DFT results

| crystal | symmetry | system | measured | method | remark | result |
|---|---|---|---|---|---|---|
| GaN/In0.1875Al0.0625Ga0.75N on GaN(10−10) | - | - | - | HSE06 with spin–orbit coupling | this method failed a lab check: barrier for holes | valence band offset of the first layer with respect to the second layer -0.126 eV |
| Ti4GaC2Sb | P-6m2 | - | - | r2SCAN | - | distance between the nearest titanium and carbon atoms 2.13 Å; distance between the nearest titanium and gallium atoms 2.83 Å; distance between the nearest titanium and antimony atoms 2.89 Å |
| AuCu2Sn4 | C2/m | - | - | r2SCAN | - | cell volume per atom 21.0 Å³ per atom |
| IrRhPt4Al8 | P2/m, No. 10 | - | - | optPBE-vdW | - | DOS near EF (about ±0.4 eV) 0.178 states/eV per atom |
| HgGe2O5 | P-1, No. 2 | - | - | MACE-MPA-0+D3(BJ) (machine-learned potential) | - | lowest optical-branch frequency at the BZ center (negative for an imaginary mode) 38.32 cm^-1 |
| amorphous Sb49Te51 | - | - | - | r2SCAN+rVV10 | a learned potential made the glass; this method failed its lab check; its conductivities tend to be low | Allen–Feldman thermal conductivity κAF at T = 600 K 0.167 W/mK |
| Na2PdO2 | Immm, No. 71 | substitutional carbon impurity at the oxygen site, in the growth limit that most favours this defect | - | r2SCAN with HSE06 band edges | - | charge-state +2 formation energy (EF at the VB maximum) 5.79 eV; charge-state +1 formation energy (EF at the VB maximum) 5.49 eV; charge-state 0 formation energy (EF at the VB maximum) 6.30 eV; charge-state -1 formation energy (EF at the VB maximum) 8.28 eV |
| Sr3Ag2Sb4 | C2/m, No. 12 | - | - | r2SCAN+rVV10 | - | distance between the nearest silver and antimony atoms 2.80 Å; distance between the nearest strontium and antimony atoms 3.37 Å; distance between the nearest strontium and silver atoms 3.38 Å |
| ZnHfRuO6 | P2/c, No. 13 | - | - | r2SCAN | - | calculated density 7.25 g cm⁻³; E_hull (compound itself excluded from the hull) 71 meV/atom; E_coh per atom 5.44 eV/atom; total density of states (TDOS) at EF 0.22 per eV per atom |
| hexagonal Dy(OH)3 | P63/m | - | - | HSE06 | - | high-frequency dielectric constant ε∞ 3.03; refractive index n 1.74; birefringence 0.049; electronic zero-frequency reflectivity R(0) 0.073; αe 5.76 Å³ per formula unit |
| CoCrS2 | P-4m2, No. 115 | - | - | r2SCAN+rVV10 | - | single-crystal elastic constant C11 93.6 GPa; single-crystal elastic constant C12 48.9 GPa; single-crystal elastic constant C13 16.6 GPa; single-crystal elastic constant C33 31.4 GPa; single-crystal elastic constant C44 13.4 GPa; single-crystal elastic constant C66 69.5 GPa |
| antimony selenoiodide | Pnma, No. 62 | - | - | r2SCAN with spin–orbit coupling | The undoped crystal's own electrons and holes change the coefficient by 10 μV/K or more up to 10¹⁸ per cm³ at 900 K, and the second set's often at heavier doping and lower temperature too. Those values hang on the gap, and on giving electrons and holes the same relaxation time. r2SCAN usually makes a gap too narrow. HSE06 gives these bands a gap of 1.81 eV | undoped Seebeck coefficient at 900 K in the density-of-states scattering model -795 μV/K |
| KNiNpS3 | Cmcm, No. 63 | - | - | r2SCAN | - | cell volume per atom 23.7 Å³ per atom |
| NpAgSb2 | P4/nmm, No. 129 | 121Sb Mössbauer spectroscopy | - | r2SCAN | - | mean isomer shift δ with respect to InSb 0.01 mm/s |
| InAu3Sn(1 0 0) surface | Pmmn, No. 59 | t_film = 5.5 Å | - | r2SCAN | - | computed Eg 0.00 eV |
| diamond (carbon) | - | iron in an interstitial position, in the growth limit that most favours this defect | - | r2SCAN with HSE06 band edges | - | E_form (EF at midgap) 15.32 eV |
| Ca2AuZn3 | Cm, No. 8 | - | - | r2SCAN | - | single-crystal elastic constant C44 22.9 GPa; single-crystal elastic constant C55 22.6 GPa; single-crystal elastic constant C66 22.4 GPa; single-crystal elastic constant C15 -0.9 GPa; single-crystal elastic constant C25 11.2 GPa; single-crystal elastic constant C35 -1.3 GPa |
| trigonal PtSe2(0001)/antifluorite K2Te(111) interface | - | - | - | r2SCAN+rVV10 | this method failed a lab check: work of separation | work per unit area to separate the interface into two free surfaces 0.274 J m-2 |
| NbFe2Pt8 | C2/m, No. 12 | - | - | r2SCAN | - | magnitude of the Fe spin magnetic moment with spin-orbit coupling 3.43 Bohr magnetons; total spin magnetization with SOC 8.02 μB per formula unit |
| VCr3MnSn | P3m1, No. 156 | - | - | r2SCAN | - | calculated density 6.84 g cm⁻³; E_hull (compound itself excluded from the hull) 76 meV/atom; E_coh per atom 3.61 eV/atom; total density of states (TDOS) at EF 0.15 per eV per atom |
| FeAuF6 | R32, No. 155 | - | - | r2SCAN+rVV10 | - | bulk modulus B 50 GPa |
| AgRhS2 | R-3m, No. 166 | - | - | LDA | - | cell volume per atom 18.3 Å³ per atom |
| MgRuIr2Ga4 | R-3m, No. 166 | - | - | r2SCAN | metallic, and in good metals electrons carry most of the heat | B/G 3.17; longitudinal sound velocity 4.69 km/s; vt 2.21 km/s; mean acoustic wave velocity 2.49 km/s; Debye temp. 305 K; minimum phonon thermal conductivity 0.86 W/mK |
| alpha-zinc orthovanadate | - | - | - | HSE06 | - | net spin moment 0.00 Bohr magnetons per atom |
| CsRb2ZnH5 | I4/mcm, No. 140 | - | - | r2SCAN | - | formation energy relative to the convex hull 2 meV/atom; E_coh per atom 2.02 eV/atom; calculated density 3.32 g cm⁻³ |
| AgCuZnSnTe4 | I-4 | - | - | HSE06 with spin–orbit coupling | - | largest principal hole effective mass 0.42 m0; valence-band density-of-states effective mass 0.36 m0; effective density of states in the valence band at 300 K 5.5e+18 cm^-3 |
| Cs2LiScCl6 | R-3m, No. 166 | chlorine interstitial | - | r2SCAN+rVV10 with HSE06 band edges | - | PL FWHM (300 K, electron capture, initial charge 0) 0.66 eV |
| MgCuPI | Pmm2 | neutral P vacancy, 32-atom cell, from the pure elements | - | PBEsol | - | E_form 0.28 eV |
| Ba3Sn4Ge2(0 1 1) surface | Pnma, No. 62 | - | - | r2SCAN | - | surface energy per unit area 0.45 J m-2 |
| HfAgZn | - | (100) slab, approximately 8 Å thick, indexed in the unit cell of the ordered structure | - | HSE06 | - | vacuum work function 3.75 eV |
| Pt2Au4Al | I4/mmm | - | - | r2SCAN | - | net spin moment 0.00 Bohr magnetons per atom |
| alpha-As2Te3 | C2/m | -1.6% biaxial strain in the (100) plane | unstrained As2Te3 (C2/m): band gap = 1.0 eV (298 K) | HSE06+D3 | - | computed lowest direct bandgap 0.864 eV; strain energy 3.881 meV/atom; direction-averaged in-plane stress σip (positive for tension) -1.387 GPa |